First-principles data

Crystal, Symmetry, Case, Method, Remark, Result, experiment
As1 Ca2 Cu2 Sb1, P6̄m2, -, r²SCAN, -, minimum optical phonon frequency ω_min at the Γ point (imaginary modes negative) 64.69 cm⁻¹, -
Mo1 O8 P2, P2₁2₁2, hole carriers, r2SCAN + SOC, "The holes are so heavy that they may hop rather than move in bands, which the calculation assumes", thermopower at 300 K for a doping level of 1e+18 cm⁻³ 789 μV/K; thermopower at 300 K for a doping level of 1e+19 cm⁻³ 590 μV/K; thermopower at 300 K for a doping level of 1e+20 cm⁻³ 392 μV/K; thermopower at 300 K for a doping level of 1e+21 cm⁻³ 193 μV/K, -
Ba4IrI2Br, P2/m, -, r2SCAN+rVV10, -, lightness (L*) 54; colour parameter a* -1; CIELAB b* -9; CIELAB chroma 9, -
Cu1 Hf1 S4 Sc1, Imma, -, HSE06 + SOC, -, "intrinsic S_aa(600 K) -133 μV/K; intrinsic S_aa(900 K) -105 μV/K; S_b (undoped, 600 K) -332 μV/K; S_b (undoped, 900 K) -186 μV/K; Seebeck coefficient along c at zero doping and T = 600 K -136 μV/K; Seebeck coefficient along c at zero doping and T = 900 K -40 μV/K", -
Mg2 Pd1 Pt3 Si4, P4̄m2, -, r²SCAN, elastically unstable, elastic constant C11 133 GPa; elastic constant C12 142 GPa; elastic constant C13 144 GPa; elastic constant C33 241 GPa; elastic constant C44 17.7 GPa; elastic constant C66 28.5 GPa, -
Hg1 Mo1 O4, C2/c, -, r2SCAN+U, -, G-modulus 34 GPa; tensile modulus 89 GPa, -
"PtP₂(110)/orthorhombic CaSnO₃(001), lattice match 2", -, -, r2SCAN+rVV10 with HSE06 band edges, -, valence band offset E_v(PtP₂) − E_v(CaSnO₃) 2.52 eV; conduction band offset E_c(PtP₂) − E_c(CaSnO₃) 0.0712 eV, -
Ga1 Hf1 Mo1 O6, P4₂nm, -, r2SCAN+U, -, electron effective mass m* 8.10 m0, -
Cs1 O12 P3 Ti2, R3̄c, -, HSE06, -, computed band gap 4.53 eV, -
Gd1 Na1 Se2, R3̄m, "(112̄0) facet, film thickness 6.2 Å", r²SCAN, -, surface EA 3.11 eV, -
B2 O6 Sr1 Y1, R3̄, -, r²SCAN, -, "Y 4d PDOS per atom integrated over occupied states 1.1; yttrium 4d band centre (filled states only, Fermi level at zero) -3.12 eV; B 2p PDOS per atom integrated over occupied states 1.0; boron 2p band centre (filled states only, Fermi level at zero) -4.11 eV; O 2p PDOS per atom integrated over occupied states 4.9; oxygen 2p band centre (filled states only, Fermi level at zero) -2.54 eV", -
kesterite Ag₂ZnGeS₄, I4̄, -, r²SCAN, -, energy above the hull (EAH) 0.0 meV atom⁻¹; cohesive energy per atom 3.35 eV atom⁻¹; ρ 4.66 g cm⁻³, Ag2ZnGeS4 (tetragonal): density = 4.6799 g/cm³ (calculated from X-ray cell)
Hg4 Mg1 Se2 Te3, R3m, -, MACE-MPA-0 (machine-learned potential), -, minimum optical phonon frequency ω_min at the Γ point (imaginary modes negative) 18.01 cm⁻¹, -
In2 Rb4 S5, P1̄, "Hg-on-In substitution (HgIn) (site 2 of 2), 1 in every 8 substituted", r²SCAN, -, net spin magnetic moment per cell 1 μ_B; largest single-site spin moment (m_max) 0.210 μ_B, -
Mo3 Se4 Te4 W1, Pmm2, "In-on-Mo substitution (InMo) (site 3 of 3), 1 in every 6 substituted", r2SCAN+rVV10, "doubtful: the moment doesn't fit the electron count, so bands are partly filled on this k-mesh", net spin magnetic moment per cell 1.375 μ_B; largest single-site spin moment (m_max) 0.520 μ_B, -
Au1 In1 Mn1 Te3, Cmcm, -, r2SCAN+rVV10, -, mean Bader atomic volume of manganese 13.3 Å³; mean Bader atomic volume of gold 25.1 Å³; mean Bader atomic volume of indium 21.2 Å³; mean Bader atomic volume of tellurium 32.9 Å³, -
Na1 Nb1 O6 Sr3, R3̄c, hole carriers, HSE06 + SOC, -, (S²σ/τ)_max at T = 300 K 14 ×10¹⁰ W/(m K² s); (S²σ/τ)_max at T = 600 K 19 ×10¹⁰ W/(m K² s); (S²σ/τ)_max at T = 900 K 20 ×10¹⁰ W/(m K² s), -
Ag1 Cu1 N1 Ni2, P4/mmm, -, r²SCAN, -, lightness (L*) 74; colour parameter a* -6; CIELAB b* 7; CIELAB chroma 9, -
Mn2SnO4, Pbam, -, r2SCAN+U shifted to the HSE06 gap, -, computed energy difference ΔE (absorption onset minus band gap) 1.35 eV; direct optical absorption onset E_onset at 10 μm⁻¹ 4.86 eV; optical absorption coefficient for vertical transitions at a wavelength of 589 nm 0.015 per μm; ideal solar cell efficiency for a 0.5 μm thick absorber with direct absorption only 2.4 %, -
TiVSi, P4/nmm, +2% uniaxial strain along [100], HSE06, -, average volume per atom 14.1 Å³/atom, -
Ag1 Ca2 La1, Cmcm, -, r²SCAN, -, cohesive energy per atom 2.86 eV atom⁻¹; ρ 3.96 g cm⁻³, -
4H-SiC, P63mc, Sc on Si's site next to interstitial O, HSE06, -, "association energy (Sc(Si) (q = 0) + Oᵢ (q = +1) ⇌ (Sc(Si)-Oᵢ) (q = +1), energy cost of separating the pair) 1.45 eV; association energy (Sc(Si) (q = 0) + Oᵢ (q = 0) ⇌ (Sc(Si)-Oᵢ) (q = 0), energy cost of separating the pair) 1.57 eV; association energy (Sc(Si) (q = -1) + Oᵢ (q = 0) ⇌ (Sc(Si)-Oᵢ) (q = -1), energy cost of separating the pair) 0.88 eV; association energy (Sc(Si) (q = -1) + Oᵢ (q = -2) ⇌ (Sc(Si)-Oᵢ) (q = -3), energy cost of separating the pair) 0.10 eV", -
TiMoS2Se2, P3m1, "Cl substituting for S (next to 3 Ti), 1 in 8", PBEsol+DMFT, -, maximum long-time d-shell magnetic moment in the paramagnetic phase 0.223 μ_B; maximum equal-time d-shell moment 1.759 μ_B, -
Be1 Hg4 Te5, -, "(010)-oriented film, around 9 Å in thickness, indices relative to the ordered structure's axes", r²SCAN, -, EA 3.99 eV, -
Ba2NiO4, I4/mmm, -, HSE06, -, maximum absolute local magnetic moment on Ni (atomic-sphere integration) 0.98 μ_B; maximum absolute local magnetic moment on O (atomic-sphere integration) 0.29 μ_B, -
Li3 O12 Pa4 Rb1, Im3̄, -, r²SCAN, -, formation energy from the elements -3.31 eV atom⁻¹, -
Na4 O8 Rh3 Sc1, R3̄m, -, r²SCAN, -, ab-plane hole mass 7.4 m0; c-axis hole effective mass 4.2 m0, -
C₆H₈Cl₂CuN₂, C2/m, -, r2SCAN+rVV10, -, energy above the hull (EAH) 241 meV atom⁻¹; cohesive energy per atom 4.48 eV atom⁻¹; ρ 2.07 g cm⁻³, -
Ag1 Ga6 In1, Pmm2, -, r²SCAN, -, bulk elastic modulus 61 GPa, -
Ga1 In2 La2, C2/m, -, r²SCAN, -, minimum indium–gallium bond distance d_min 2.74 Å; minimum lanthanum–gallium bond distance d_min 3.18 Å, -
In1 Li1 Pd1 Zr1, P4/nmm, -, MACE-MPA-0 (machine-learned potential), -, elastic stiffness c44 30.67 GPa; Voigt-Reuss-Hill Poisson ratio ν_VRH 0.335; polycrystalline longitudinal sound velocity 3.771 km/s; isotropic aggregate V_S 1.880 km/s; Debye temperature (elastic) 236.8 K, -
BaSr2Al6, P6/mmm, -, r²SCAN, -, ω_p 2.64 eV; root mean square (RMS) electron velocity on the Fermi surface 3.98 ×10⁵ m/s; resistivity–mean free path product (ρλ) 30.8 ×10⁻¹⁶ Ω m²; minimum plasma frequency 2.04 eV; max. plasma freq. 2.89 eV; resistivity–mean free path product along the best axis 25.4 ×10⁻¹⁶ Ω m², -